P4/mbm YB4(100) on P-6m2 WC(10-10), fit 2; r2SCAN+rVV10; work of separation 2.85 J/m²; minimum interfacial distance 1.60 angstrom; contact potential difference Φ(film) − Φ(substrate) -1.70 eV
tetragonal CoGa₃(100) on cubic Fe(100); r2SCAN+rVV10; work of separation 3.79 J/m²; minimum interfacial distance 2.43 angstrom